{"formula": "AgInS2 (silver indium sulfide)", "sg": "R-3m, rhombohedral", "xc": "DFT-r2SCAN", "CV,m at 50 K [J/(mol K)]": 35.2, "CV,m at 100 K [J/(mol K)]": 60.4, "CV,m at 200 K [J/(mol K)]": 84.4, "CV,m at 298 K [J/(mol K)]": 92.0, "CV,m at 600 K [J/(mol K)]": 97.6, "CV,m at 1000 K [J/(mol K)]": 99.2}
{"formula": "CsBiF6 (cesium hexafluorobismuthate)", "sg": "R-3, rhombohedral", "xc": "DFT-r2SCAN", "CV,m at 50 K [J/(mol K)]": 71.2, "CV,m at 100 K [J/(mol K)]": 112.8, "CV,m at 200 K [J/(mol K)]": 153.6, "CV,m at 298 K [J/(mol K)]": 172.8, "CV,m at 600 K [J/(mol K)]": 192.0, "CV,m at 1000 K [J/(mol K)]": 196.8}
{"formula": "TiAt2", "sg": "P-3m1", "xc": "r2SCAN+rVV10", "CV,m at 50 K [J/(mol K)]": 43.8, "CV,m at 100 K [J/(mol K)]": 61.8, "CV,m at 200 K [J/(mol K)]": 71.1, "CV,m at 298 K [J/(mol K)]": 72.9, "CV,m at 600 K [J/(mol K)]": 74.4, "CV,m at 1000 K [J/(mol K)]": 74.7}
{"formula": "Sc2O2(SeO3)", "sg": "P21/c", "xc": "DFT-r2SCAN", "CV,m at 50 K [J/(mol K)]": 20.0, "CV,m at 100 K [J/(mol K)]": 58.4, "CV,m at 200 K [J/(mol K)]": 117.6, "CV,m at 298 K [J/(mol K)]": 149.6, "CV,m at 600 K [J/(mol K)]": 184.0, "CV,m at 1000 K [J/(mol K)]": 193.6}
{"formula": "La2CuSnO6", "sg": "P21/m, monoclinic", "xc": "DFT-r2SCAN", "CV,m at 50 K [J/(mol K)]": 38, "CV,m at 100 K [J/(mol K)]": 97, "CV,m at 200 K [J/(mol K)]": 171, "CV,m at 298 K [J/(mol K)]": 205, "CV,m at 600 K [J/(mol K)]": 236, "CV,m at 1000 K [J/(mol K)]": 245}
{"formula": "CrB-type tungsten monoboride (WB)", "xc": "DFT-r2SCAN", "CV,m at 50 K [J/(mol K)]": 6.8, "CV,m at 100 K [J/(mol K)]": 17.6, "CV,m at 200 K [J/(mol K)]": 29.8, "CV,m at 298 K [J/(mol K)]": 37.4, "CV,m at 600 K [J/(mol K)]": 46.0, "CV,m at 1000 K [J/(mol K)]": 48.4, "lab value": "WB (I41/amd): heat capacity = 33.52 J/(mol K) (298.16 K)"}
{"formula": "Gd5Lu3O12", "sg": "I212121, orthorhombic", "xc": "DFT-r2SCAN", "CV,m at 50 K [J/(mol K)]": 78, "CV,m at 100 K [J/(mol K)]": 188, "CV,m at 200 K [J/(mol K)]": 340, "CV,m at 298 K [J/(mol K)]": 412, "CV,m at 600 K [J/(mol K)]": 474, "CV,m at 1000 K [J/(mol K)]": 490}
{"formula": "Pd13Te3", "sg": "Fd-3m, cubic", "xc": "DFT-r2SCAN", "CV,m at 50 K [J/(mol K)]": 187, "CV,m at 100 K [J/(mol K)]": 314, "CV,m at 200 K [J/(mol K)]": 374, "CV,m at 298 K [J/(mol K)]": 387, "CV,m at 600 K [J/(mol K)]": 397, "CV,m at 1000 K [J/(mol K)]": 398}
{"formula": "Zn3Mn9O16", "sg": "P-4m2, tetragonal", "xc": "r2SCAN+U", "CV,m at 50 K [J/(mol K)]": 59, "CV,m at 100 K [J/(mol K)]": 196, "CV,m at 200 K [J/(mol K)]": 414, "CV,m at 298 K [J/(mol K)]": 532, "CV,m at 600 K [J/(mol K)]": 650, "CV,m at 1000 K [J/(mol K)]": 680}
{"formula": "ScCo", "sg": "Pm-3m, cubic", "xc": "DFT-r2SCAN", "CV,m at 50 K [J/(mol K)]": 8.4, "CV,m at 100 K [J/(mol K)]": 27.6, "CV,m at 200 K [J/(mol K)]": 42.2, "CV,m at 298 K [J/(mol K)]": 46.2, "CV,m at 600 K [J/(mol K)]": 49.0, "CV,m at 1000 K [J/(mol K)]": 49.6}
{"formula": "RbTbSe2", "sg": "R-3m, rhombohedral", "xc": "r2SCAN+rVV10", "CV,m at 50 K [J/(mol K)]": 46.8, "CV,m at 100 K [J/(mol K)]": 79.2, "CV,m at 200 K [J/(mol K)]": 94.0, "CV,m at 298 K [J/(mol K)]": 97.2, "CV,m at 600 K [J/(mol K)]": 99.2, "CV,m at 1000 K [J/(mol K)]": 99.6}
{"formula": "MgCoTeO6", "sg": "P-31c", "xc": "r2SCAN+U", "CV,m at 50 K [J/(mol K)]": 13.5, "CV,m at 100 K [J/(mol K)]": 48.6, "CV,m at 200 K [J/(mol K)]": 116.1, "CV,m at 298 K [J/(mol K)]": 158.4, "CV,m at 600 K [J/(mol K)]": 203.4, "CV,m at 1000 K [J/(mol K)]": 216.9}